DFT results

- Nb3Cr3C2N4 [P3m1]: MACE-MPA-0 (machine-learned potential) unit cell volume (12 atoms) 117.9 Å³
- ZnTi4N3 [P63/mmc]: LDA unit cell volume (16 atoms) 171.4 Å³
- Nb8AlGaGe2 [P422]: r2SCAN unit cell volume 205.0 Å³, number of formula units Z 1
- rutile stannic oxide [P4_2/mnm]: PBEsol unit cell volume 73.28 Å³, number of formula units Z 2
- B3AlAsSb3 [R3m]: HSEsol unit cell volume (hexagonal axes) 453.7 Å³, number of atoms in the cell 24, volume per atom 18.90 Å³
- CsHfF5 [P4/mmm]: r2SCAN unit cell volume (7 atoms) 151.5 Å³, volume per atom 21.65 Å³
- Sn2PbGe2STe4 [P1]: LDA unit cell volume 277.2 Å³, number of atoms in the cell 10
- AuCu [I41/amd]: MACE-MPA-0 (machine-learned potential) unit cell volume 122.0 Å³, number of formula units Z 4, volume per atom 15.25 Å³
- Co2Ni3Pd3 [P2/m]: EAM (force field) unit cell volume 101.4 Å³, number of atoms in the cell 8, volume per atom 12.67 Å³
- TiV2H6 [I4/mmm]: r2SCAN unit cell volume 115.7 Å³, number of atoms in the cell 18
- Ho2ZnTiO6 [P21/m]: PBEsol unit cell volume (Z = 2) 222.6 Å³
- Rh2Co [C2/m]: MACE-MPA-0 (machine-learned potential) unit cell volume (Z = 4) 159.0 Å³
- Sr2TiNbO6 [P4/mmm]: PBEsol unit cell volume (Z = 1) 124.0 Å³
- Ga2Al4S9 [Cc]: r2SCAN unit cell volume (Z = 4) 1316 Å³
- C18H16ClNO [P2_1]: r²SCAN+rVV10 unit cell volume 711.9 Å³, number of formula units Z 2
- AgAsS2 [C2/c]: r2SCAN unit cell volume (16 atoms) 330.1 Å³
- TiPtSe3Te [P3m1]: rVV10 unit cell volume (6 atoms) 143.0 Å³
- CaZnIn2N2 [Imma]: PBEsol unit cell volume (Z = 4) 395.6 Å³
- BiInO4 [P-42_1m]: r2SCAN unit cell volume 160.8 Å³, number of formula units Z 2
- pseudo-hollandite TlCr5Se8: AM05 unit cell volume 555.0 Å³, number of formula units Z 2, volume per atom 19.82 Å³
- Ca2O2Cl3 [C2/m]: r2SCAN unit cell volume 305.9 Å³, number of atoms in the cell 14
- Cd2Re2O7 [Fd-3m]: BEEF-vdW unit cell volume (Z = 8) 1122 Å³, volume per atom 12.75 Å³
- LiAsSe2 [Pc]: r²SCAN+rVV10 unit cell volume 174.2 Å³, number of atoms in the cell 8
- TiIrRhSn [I-4m2]: AM05 unit cell volume 122.5 Å³, number of atoms in the cell 8